Calculated properties

C11H12ClFN2O2 (space group P-1) was studied in r²SCAN+rVV10, where its C$_{45}$ equals -2.2 GPa, its C$_{46}$ equals 3.7 GPa and its C$_{56}$ equals -2.4 GPa. Within r²SCAN+U, Sc$_{3}$MoO$_{6}$ (space group R-3, no. 148) is found to have a C$_{15}$ of 4.0 GPa.